Rb₂ZrBrCl₅ (I4mm) was studied in r2SCAN meta-GGA, where its energy of mixing from Rb2ZrBr6 and Rb2ZrCl6 in the Fm-3m structure equals 2.426 meV/atom.